First-principles data

Compound; Symmetry; Theory; Result; lab value
BaAgAu3; #63; r²SCAN; "mean Bader atomic volume of barium 26.3 Å^3; mean Bader atomic volume of silver 20.5 Å^3; mean Bader atomic volume of gold 25.2 Å^3"; -
CaWO4; P2/c; PBEsol; static relative permittivity 14.7; CaWO4 (I41/a): static permittivity = 10 (ceramic, microwave frequency, sintered 1150 C)
KPb2P5O15; #7; r²SCAN; "electric field gradient (EFG) Vzz at potassium nuclei 1.40 ×10²¹ V/m²; electric field gradient asymmetry η at the potassium nucleus 0.22; magnitude of e²qQ/h at the K site 2.04 MHz; frequency of the uppermost K NQR line 1.03 MHz"; -
Rb2LiRh3F12; R-3m; r²SCAN; theoretical Eg 1.72 eV; -
AgCo4MnTe7Se; R3m; MACE-MPA-0 (machine-learned potential); "Voigt–Reuss–Hill shear modulus 25.08 GPa; VRH Young's modulus 66.15 GPa; highest zone-center phonon frequency of the computed cell 253.5 cm^-1; excess enthalpy over a mechanical mixture of F-43m AgCo4MnSe8 and F-43m AgCo4MnTe8 -0.520 meV per atom; νH 0.319; longitudinal wave velocity of the polycrystalline aggregate 3.624 km s⁻¹"; -
AgCuIn2S4; #82; TASK; theoretical min. direct gap minus Eg (TASK mGGA) 0.00 eV; -
BaMgAsBr; #129; HSE06; theoretical Eg 1.84 eV; -
V14FeRu; #123; r²SCAN; "nearest-neighbour bond length d(V–Fe) 2.55 angstrom; closest V–V contact distance 2.56 angstrom; nearest-neighbour bond length d(V–Ru) 2.57 angstrom"; -